First-principles data

C16H16N2O4 (space group P-1, triclinic); r2SCAN+rVV10 shifted to the HSE06 gap; refractive index at 589 nm (at 42° from a) 1.51; refractive index at 589 nm (at 48° from b) 1.99; refractive index at 589 nm (at 41° from c) 2.03
GaAcSrS4 (space group P21/m, monoclinic); r2SCAN+rVV10 shifted to the HSE06 gap; refractive index at 589 nm (along b) 2.36; refractive index at 589 nm (at 47° from a) 2.38; refractive index at 589 nm (at 30° from c) 2.41
GaRbO2 (space group Pbca, orthorhombic); r2SCAN shifted to the HSE06 gap; refractive index at 589 nm (along a) 1.73; refractive index at 589 nm (along b) 1.73; refractive index at 589 nm (along c) 1.74